First-principles data

AM05 predicts that Lu4SnC2Bi [P-6m2] has a volume of 20 Å³ per atom.
r2SCAN + spin-orbit coupling gives positive charge carriers (holes) in Cu2GeO3 [Cc] (remark: The undoped crystal's own electrons and holes change the coefficient by 10 μV/K or more up to 10¹⁸ per cm³ at 300 K, up to 10²⁰ at 600 K and up to 10²¹ at 900 K, and the second set's often at heavier doping and lower temperature too. Those values, of which some even have their sign reversed, hang on the gap, and on giving electrons and holes the same relaxation time. r2SCAN usually makes a gap too narrow. HSE06 gives these bands a gap of 1.53 eV) a Seebeck coefficient at 300 K (doping 1e+18 per cm³) of 456 μV/K, a Seebeck coefficient at 300 K (doping 1e+19 per cm³) of 513 μV/K, a Seebeck coefficient at 300 K (doping 1e+20 per cm³) of 318 μV/K and a Seebeck coefficient at 300 K (doping 1e+21 per cm³) of 126 μV/K.
r2SCAN+rVV10 gives Ag2TcCl6 [R-3] an electron mass (in the ab plane) of 3.0 m_e and an electron mass (along c) of 2.6 m_e.
r2SCAN+rVV10 predicts that Sn3SbTe2 [I4mm] has a shear modulus of 21.1 GPa, a Young's modulus of 54.3 GPa, a Poisson ratio of 0.28, a density of 6.63 g/cm³, a hydrostatic bulk modulus of 40.0 GPa and a universal anisotropy index of 3.5.
DFT (r2SCAN) predicts that HfCuAu [I4mm] has an elastic constant (C11) of 175 GPa, an elastic constant (C12) of 160 GPa, an elastic constant (C13) of 130 GPa, an elastic constant (C33) of 258 GPa, an elastic constant (C44) of 63.7 GPa and an elastic constant (C66) of 111 GPa.
r2SCAN+rVV10 predicts that the (10-11) surface of Ba3Bi2MgO9 [P-3m1] has a surface energy of 1.3 J/m².
mBEEF predicts that La2SiO5 [I41/amd] has a volume of 17 Å³ per atom.
DFT (LDA) predicts that NaLiCdO2 [P3m1] (biaxially strained by +3% in the (11-20) plane) (remark: doubtful) has a mean electronic relative permittivity of 4.783 and a long-wavelength refractive index (mean over directions) of 2.187.
rSCAN predicts that Ga5P3As2 [C2] (biaxially strained by -1% in the (010) plane) has a hole mass (harmonic mean over directions) of 0.204 m_e.
DFT (r2SCAN) gives B19 MoPt a resistivity at 300 K (a) of 16 μΩ cm, a resistivity at 300 K (b) of 14 μΩ cm and a resistivity at 300 K (c) of 32 μΩ cm.
r2SCAN+U gives MnVF5 [C2/c] an electron mass (at 5° from the normal to the bc plane) of 40 m_e.
DFT (r2SCAN) gives Pt2Ni3Al5 [C2/m] (biaxially strained by -1.5% in the (001) plane) a lattice constant a of 12.59 Å, a lattice constant b of 4.061 Å, a lattice constant c of 5.176 Å, a density of 9.193 g/cm³, a mean distance to the nearest neighbour of 2.491 Å and a shortest distance from Ni to its first shell of neighbours of 2.470 Å.
DFT (r2SCAN) predicts that YVB4 [Pbam] has an elastic constant (C44) of 221 GPa, an elastic constant (C55) of 218 GPa and an elastic constant (C66) of 228 GPa.
DFT (r2SCAN) predicts that an isolated Nb solute atom in HfTi3N4 [Pm-3m] (remark: it replaces Hf) has a heat of solution at saturation of 0.05 eV and a change of volume of -2.1 Å³ per solute atom.
r2SCAN shifted to the HSE06 gap gives Ba6PtRu2O12Cl2 [P-3m1] a theoretical onset above band gap of 0.14 eV, an onset of direct absorption at 10 per μm of 3.10 eV, a direct absorption at 589 nm of 0.00 per μm and an efficiency of an ideal solar cell 0.5 μm thick by direct absorption of 7.7 %.
r2SCAN+rVV10 predicts that NaSrScCl6 [P-31c] has a field gradient Vzz (Na) of 0.163 ×10²¹ V/m², a field gradient's asymmetry (Na) of 0.00, a quadrupole coupling size (Na) of 0.410 MHz, a highest NQR line (Na) of 0.205 MHz, a field gradient Vzz (Sr) of 3.53 ×10²¹ V/m² and a field gradient's asymmetry (Sr) of 0.00.
DFT (r2SCAN) gives Li6Ir2O7 [P-1] an energy above hull of 51 meV/atom, a cohesive energy of 4.51 eV/atom, a density of 6.41 g/cm³ and a formation energy with spin-orbit coupling of -1.616 eV/atom.
DFT (r2SCAN) gives Pt7Ga2Sn [I4/mmm] a states at the Fermi level per eV per atom of its element (Pt 5d) of 0.26, a states at the Fermi level per eV per atom of its element (Ga 4s) of 0.039, a states at the Fermi level per eV per atom of its element (Ga 4p) of 0.14, a states at the Fermi level per eV per atom of its element (Sn 5s) of 0.054 and a states at the Fermi level per eV per atom of its element (Sn 5p) of 0.19.
DFT (r2SCAN) predicts that a neutral Mn interstitial in MnAu4Al2 [I4/mmm] (28-atom cell) has a density of states within about 0.4 eV of the Fermi level of 0.350 states/eV per atom, a spin polarisation near the Fermi level of -5.46 %, a net spin moment of the cell of 4.306 μB and a largest spin moment on one atom of 4.170 μB.
MACE-MPA-0 (machine-learned potential) gives Ca2NiPdIn4 [Amm2] a volume of 23 Å³ per atom.
DFT (LDA) predicts that quaternary Heusler CrFeCoGe [F-43m] (-1.6% biaxial strain in the (001) plane) has a theoretical band gap of 0.0 eV.
DFT (r2SCAN) gives an interstitial H atom adjacent to an interstitial H atom in wurtzite beryllium oxide a transition level above valence band (+2/0) of 3.10 eV and a transition level above valence band (0/-2) of 6.12 eV.
hybrid DFT (HSE06) predicts that a substitutional C impurity at the O site in Ca4P6O19 [P-1] (crystallographic site 2i, (x, y, z) = (0.39, 0.73, 0.72)) has a transition level above valence band (+2/+1) of 2.32 eV, a transition level below conduction band (+2/+1) of 5.11 eV, a transition level above valence band (+1/0) of 2.94 eV, a transition level below conduction band (+1/0) of 4.49 eV, a transition level above valence band (0/-1) of 2.95 eV and a transition level below conduction band (0/-1) of 4.48 eV.
PET-MAD-S 1.6+D3(BJ) (machine-learned potential) predicts that C20H14N2S6 [P21/c] (remark: without LO-TO splitting) has a top optical phonon of 3179 cm⁻¹.